Calculated properties

At the PET-OMAD-S (machine-learned potential) level, CaAl₂S₄ (Cccm) shows a cell volume V of 594.8 Å³ and a number of atoms in the cell of 28.

At the EAM (force field) level, W₆CoNi₃Al₆ (P-6) shows a volume of the conventional unit cell of 253.8 Å³, a number of atoms in the cell of 16 and a volume per atom of 15.86 Å³.

At the PET-OMAD-S (machine-learned potential) level, CsZnInBr5Cl (P1) shows a cell volume of 316.7 Å³ and a number of atoms in the cell of 9.

According to r²SCAN+SOC, Mg₃Ir₂RhSi₃ (P-62m) has a unit cell volume of 132.2 Å³, a number of formula units Z of 1 and a volume per atom of 14.68 Å³.

According to MACE-MPA-0 (machine-learned potential), MgZn₅S₂Se₂Te₂ (C2) has a cell volume of 600.9 Å³, a number of atoms in the cell of 24 and a volume per atom of 25.04 Å³.

At the MACE-MPA-0 (machine-learned potential) level, CaPbSe₂ (P4/mmm) shows a cell volume of 114.3 Å³ and a number of atoms in the cell of 4.

According to PET-OMat-S (machine-learned potential), zinc-blende SiGe has a volume of the conventional unit cell of 175.6 Å³ and a number of formula units Z of 4.

At the rev-vdW-DF2 level, NaBa₂Sr₂B₃N₆ (Fmmm) shows a conventional cell volume of 931.5 Å³ and a number of atoms in the cell of 56.

According to DFT-PBEsol, Al2InGa9N12 (Cm) has a unit-cell volume of 552.3 Å³ and a number of formula units Z of 2.

According to r²SCANh, Sr₇Mg₁₆HgP₁₆ (Cm) has a cell volume V (80 atoms) of 1850 Å³ and a volume per atom of 23.12 Å³.

According to DFT-r2SCAN, NbTaAl10 (R-3) has a unit cell volume (hexagonal axes) of 574.5 Å³, a number of atoms in the cell of 36 and a volume per atom of 15.96 Å³.

At the SevenNet-l3i5 (machine-learned potential) level, HfZr₃C₄ (C2/m) shows a conventional cell volume of 208.6 Å³ and a number of formula units Z of 2.

At the HSEsol level, CsCu₂Cl₃ (Cmcm) shows a cell volume V of 621.6 Å³ and a number of atoms in the cell of 24.

According to EAM (force field), Zr₄Ti₄CuAg₃ (I4mm) (remark: doubtful: it relaxed to a cell whose proportions differ from the given one's by over 8%) has a unit cell volume of 451.0 Å³, a number of atoms in the cell of 24 and a volume per atom of 18.79 Å³.

According to r²SCAN+rVV10, KPbSCl (R3m) has a conventional cell volume (hexagonal axes) of 345.4 Å³ and a number of formula units Z of 3.

According to TM, BeCdGe₂P₄ (I-4) has a cell volume V (16 atoms) of 312.2 Å³ and a volume per atom of 19.51 Å³.

At the DFT-r2SCAN level, MoF₃ (Pnma) shows a cell volume of 449.9 Å³, a number of atoms in the cell of 32 and a volume per atom of 14.06 Å³.

According to DFT-r2SCAN, MgCdZnS₃ (Imm2) has a volume of the unit cell (Z = 2) of 269.3 Å³ and a volume per atom of 22.44 Å³.

According to PET-OMat-S (machine-learned potential), NbN (Fm-3m) has a unit cell volume (8 atoms) of 88.42 Å³.

At the DFT-r2SCAN level, Ta₂WMn (P4/mmm) shows a unit cell volume of 62.49 Å³ and a number of atoms in the cell of 4.

According to DFT-PBEsol, FeCo3PdNi3 (P-4m2) has a cell volume V of 88.37 Å³, a number of atoms in the cell of 8 and a volume per atom of 11.05 Å³.

According to PET-MAD-S 1.6+D3(BJ) (machine-learned potential), Zr₂TiO₆ (P4₂/mnm) has a cell volume V of 214.6 Å³, a number of atoms in the cell of 18 and a volume per atom of 11.92 Å³.

According to PET-MAD-S 1.6 (machine-learned potential), In₂Ga₃AlN₆ (P3m1) has a volume of the conventional unit cell of 150.6 Å³ and a number of formula units Z of 1.

At the DFT-PBEsol level, In₄GaN₄As (I-4m2) shows a unit cell volume (20 atoms) of 332.4 Å³.

According to DFT-r2SCAN, K₃Na₂Au₃Hf₄O₁₂ (C2/m) has a cell volume of 698.9 Å³ and a number of atoms in the cell of 48.

At the DFT (LDA) level, BiSeCl (Pnma) shows a unit-cell volume of 305.1 Å³, a number of formula units Z of 4 and a volume per atom of 25.43 Å³.

According to DFT-PBE, ordered ScGa₀.₅Al₀.₅O₃ (R3) has a conventional cell volume (hexagonal axes) of 317.4 Å³ and a number of atoms in the cell of 30.

According to optB86b-vdW, SrY2S2F4 (I4mm) has a cell volume of 299.2 Å³ and a number of atoms in the cell of 18.

According to DFT-r2SCAN, MnBeSeTe (P3m1) has a volume of the unit cell (Z = 3) of 289.6 Å³ and a volume per atom of 24.13 Å³.

At the DFT-r2SCAN level, Y₅MgAl₃ (P6₃/mcm) shows a conventional cell volume of 463.7 Å³, a number of atoms in the cell of 18 and a volume per atom of 25.76 Å³.

At the HISS level, MgZr₃N (Pmmm) shows a cell volume of 94.92 Å³ and a number of formula units Z of 1.

According to PET-MAD-S 1.6 (machine-learned potential), Cd4Te3Se (P-43m) has a unit cell volume of 268.9 Å³ and a number of formula units Z of 1.